DFT results

Q: What does r2SCAN give for Mg$_5$Pd$_2$Sn$_2$ [Cmce]?
A: The density of states at the Fermi level is 0.41 per eV per atom.

Task: estimate the r2SCAN result for Hf$_2$ZrNi$_4$Sb$_4$ [I$\bar{4}$2m].
Answer: maximum phonon frequency 258 cm-1, maximum longitudinal phonon frequency at the Gamma point 258 cm-1, mean phonon frequency 167 cm-1, Debye temperature from the first moment of the phonon density of states 321 K, maximum phonon gap 0 cm-1 and phonon zero-point energy E$_{ZP}$ 31.1 meV atom⁻¹

Q: What does r2SCAN give for Nb2Ru3Ge2 [R3m]?
A: The calculated density is 9.49 g/cm3, the energy relative to competing phases is -41 meV atom⁻¹ and the E$_{coh}$ per atom is 6.11 eV per atom.

Q: What does r2SCAN+rVV10 give for La(0001) [P6$_3$/mmc] with a Be(0001) [P6$_3$/mmc] overlayer?
A: The work of separation W$_{sep}$ is 2.81 J m-2, the minimum interfacial distance is 2.80 angstrom and the contact potential across the interface is 2.02 eV.

Q: What does r2SCAN give for the dilute limit of Al doping in W$_2$N [P6$_3$/mmc] (remark: it replaces W; with a chemical potential of 0.0 eV for the replaced atom)?
A: The dissolution energy from the elemental solute is -0.14 eV.

Task: estimate the r2SCAN with HSE06 band edges result for the interface between OsO$_2$ and 6H-SiC(000$\bar{1}$) (remark: this method failed its lab check).
Answer: φ$_{Bn}$ 2.07 eV and φ$_{Bp}$ 0.84 eV

Task: estimate the HSE06 result for antisite Zn on the S sublattice (Zn$_\text{S}$) in MgZn$_2$S$_3$ [Imm2] (4d site at (0, 0.17, 0.26)) (remark: further charges may be stable).
Answer: double donor level (2+/+) above E$_v$ 1.97 eV, double donor level (2+/+) below E$_c$ 1.72 eV, donor level (+/0) above E$_v$ 2.15 eV, donor level (+/0) below E$_c$ 1.54 eV, acceptor level (0/-) above E$_v$ 3.32 eV and acceptor level (0/-) below E$_c$ 0.38 eV

Task: estimate the PBEsol result for substitutional Ta on the Ti site (Ta$_\text{Ti}$) (site 2 of 3) in Ti$_5$In$_6$ [C2/m] (substitution level 1/15).
Answer: substitution energy E$_{sub}$ 1.2 eV

Task: estimate the r2SCAN result for GdTa$_7$O$_{19}$ [P$\bar{6}$c2].
Answer: a-axis CTE at 300 K 8.8 10⁻⁶/K, coefficient of linear thermal expansion (CLTE) parallel to b at 300 K 8.8 10⁻⁶/K and c-axis CTE at 300 K -0.2 10⁻⁶/K

Task: estimate the r2SCAN result for Sr$_2$Ag$_3$Ga$_2$ [Cmcm].
Answer: average Bader volume per Sr atom 20.1 Å^3, average Bader volume per Ag atom 28.2 Å^3 and average Bader volume per Ga atom 22.1 Å^3

Q: What does r2SCAN give for Nd$_3$NiGa$_{10}$ [Pmmm]?
A: The stiffness coefficient c$_{11}$ is 177 GPa, the stiffness coefficient c$_{12}$ is 37.8 GPa, the stiffness coefficient c$_{13}$ is 52.9 GPa, the stiffness coefficient c$_{22}$ is 138 GPa, the stiffness coefficient c$_{23}$ is 49.7 GPa and the stiffness coefficient c$_{33}$ is 184 GPa.

Q: What does r2SCAN+U give for Zn$_3$Cr$_4$(PO$_4$)$_6$ [P$\bar{1}$]?
A: The stiffness coefficient c$_{44}$ is 83.6 GPa, the stiffness coefficient c$_{55}$ is 59.8 GPa, the stiffness coefficient c$_{66}$ is 59.4 GPa, the stiffness coefficient c$_{14}$ is -11.9 GPa, the stiffness coefficient c$_{15}$ is -12.4 GPa and the stiffness coefficient c$_{16}$ is -1.3 GPa.

Task: estimate the r2SCAN result for SrMgP$_2$O$_7$ [P2$_1$/c].
Answer: bulk modulus B$_0$ 68 GPa

Q: What does r2SCAN give for melt-quenched amorphous W-Mg (29 at.% Mg, balance W) (remark: a learned potential made the glass; the alloy has partly unmixed; some cells are partly ordered; this method failed its lab check)?
A: The κ$_{total}$(600 K) is 9.41 W/(m K).

Q: What does r2SCAN+rVV10 give for I4/mmm ZrAl3(001) on Fm-3m CaSe(100) (remark: this method failed a lab check: work of separation)?
A: The work of separation W$_{sep}$ is 1.37 J m-2.

Q: What does r2SCAN give for Y2CoPdAl4 [Amm2]?
A: The Pd quadrupolar coupling magnitude is 37.0 MHz and the highest ν$_{NQR}$(Pd) is 10.9 MHz.